Computed values

r²SCAN+U gives CrScK2O4 in P2/m, no. 10 a K 3p electron count per atom (filled states) of 5.9, a K 3p-band center vs. VBM (occupied states) of -13.48 eV, a Sc 3d electron count per atom (filled states) of 1.2, a Sc 3d-band center vs. VBM (occupied states) of -3.08 eV, a Cr 3d electron count per atom (filled states) of 4.1 and a Cr 3d-band center vs. VBM (occupied states) of -2.00 eV. hybrid DFT (HSE06) gives CsTc3Se4Br2 in P21/c a theoretical bandgap of 1.6 eV. MS2 gives SrSiF in R-3m, no. 166 (remark: doubtful: it includes the strain energy of another functional's geometry) a formation enthalpy of -2.1 eV per atom. r²SCAN and r²SCAN+rVV10 gives wurtzite ZnTe in P63mc a frequency of the highest polar LO mode of 209 cm⁻¹. When ZnTe (zincblende, F-43m) is measured, the zone-centre LO phonon is 210 cm⁻¹ (298 K). DFT (r2SCAN) gives beryllium diphosphide in C2/c, no. 15 a hole–LO-phonon Fröhlich coupling αh of 0.029, a hole polaron stabilization energy of 2.1 meV, a hole-polaron mass m_pol of 0.37 m0 and an effective LO phonon energy ħω_LO of 72 meV. r²SCAN with HSE06 band edges gives a nickel substitutional on lithium (Ni_Li) in spodumene (AlLiSi2O6) (remark: further charges may be stable) a charge-state transition level (+1/+2) under the CBM of 7.24 eV, a charge-state transition level (0/+1) referenced to the VBM of 4.56 eV, a donor ionization energy (0/+1) of 2.99 eV, an acceptor ionization energy (−1/0) of 6.13 eV and a charge-state transition level (−1/0) under the CBM of 1.41 eV. DFT (r2SCAN) gives La2Rh2AuSi3 in Amm2 a plasma frequency ωp of 3.24 eV, a root mean square (RMS) electron velocity on the Fermi surface of 3.81 ×10⁵ m/s, a λ × ρ0 of 20.5 ×10⁻¹⁶ Ω m², a lowest plasma frequency ωp of 2.82 eV, a Drude plasma energy (maximum over directions) of 3.72 eV and a ρ0λ along the best axis of 19.9 ×10⁻¹⁶ Ω m². r²SCAN+U gives PbFe2O(BO3)2 in R32 a cell volume per atom of 15 Å3/atom.